Ti₀.₇₅Zr₀.₂₅O₂ (Pbca), random solid solution; r2SCAN meta-GGA; average Ti–O nearest-neighbor distance: 1.97 angstrom; average Zr–O nearest-neighbor distance: 2.08 angstrom
Ni2.167Zn0.833V2O8 (Cmce), random alloy; r2SCAN+U; average Ni–O nearest-neighbor distance: 2.06 angstrom; average Zn–O nearest-neighbor distance: 2.09 angstrom
As2S1.5Se1.5 (P21/c), random alloy; r2SCAN+rVV10; average As–S nearest-neighbor distance: 2.28 angstrom; average As–Se nearest-neighbor distance: 2.42 angstrom
(Ni₀.₇₅Mg₀.₂₅)₂V₂O₇ (P2₁/c), random solid solution; r2SCAN+U; average Ni–O nearest-neighbor distance: 2.05 angstrom; average Mg–O nearest-neighbor distance: 2.07 angstrom
CdSSe (Se content 88.6%) (P6₃mc), random solid solution; r2SCAN+rVV10; average Cd–S nearest-neighbor distance: 2.55 angstrom; average Cd–Se nearest-neighbor distance: 2.64 angstrom
NiMgGeO₄ (Fd3̄m), random solid solution; r2SCAN+U; average Ni–O nearest-neighbor distance: 2.07 angstrom; average Mg–O nearest-neighbor distance: 2.06 angstrom
Zr₅Si₀.₇₅Ir₂.₂₅ (P6₃/mcm), random solid solution; r2SCAN meta-GGA; average Zr–Si nearest-neighbor distance: 2.88 angstrom; average Zr–Ir nearest-neighbor distance: 2.87 angstrom; average first-neighbour Si–Si interatomic distance: 3.36 angstrom; average Si–Ir nearest-neighbor distance: 3.37 angstrom; average first-neighbour Ir–Ir interatomic distance: 3.19 angstrom
Ta₂V₀.₅Fe₀.₅O₆ (P4₂/mnm), random solid solution; r2SCAN+U; average V–O nearest-neighbor distance: 2.13 angstrom; average Fe–O nearest-neighbor distance: 2.14 angstrom